TiTa2NiAl8 (Fmmm), Fmmm order with 80% unlike pairs by GAM (remark: doubtful: it includes the strain energy of another functional's geometry) -> total energy with respect to the Pmm2-ordered phase 32.79 meV per atom
monoclinic ScWN3 (P21/m), H_i by HSE06 -> donor level (+/0) above E_v 2.56 eV, donor ionization energy (+/0) 0.03 eV
monoclinic LaYGe3 (C2/c) by r2SCAN+SOC -> mean density of states in a window of roughly ±0.4 eV centred on E_F 0.490 states/eV per atom
monoclinic MnTaO4 (C2/m), at a temperature of 300 K by r2SCAN+U -> median heat-carrier speed in the most thermally conductive direction 2.8 km s⁻¹, median lifetime of phonons carrying heat along the best-conducting direction 8.2 ps
tetragonal Be2SnGeP4 (I-4) by G0W0@r2SCAN (with r2SCAN's spin-orbit coupling added) -> computed min. direct gap (G0W0, incl. SOC) 1.97 eV, computed energy difference between the lowest direct and fundamental quasiparticle gaps (G₀W₀ including spin–orbit coupling) 0.19 eV
rhombohedral NiMnAl2O6 (0001) (R3) by r2SCAN+U -> E_surf 1.78 J/m2
tetragonal Al2CS (I-42d), Vac_S by r2SCAN with HSE06 band edges (remark: further charges may be stable) -> double donor level (2+/+) above E_v 1.41 eV, double donor level (2+/+) below E_c 1.12 eV, donor level (+/0) above E_v 1.66 eV, donor ionization energy (+/0) 0.86 eV
trigonal Sm2CF2 (P-3m1) by r2SCAN -> average Sm Bader charge 1.93 e, average C Bader charge -2.16 e, average F Bader charge -0.85 e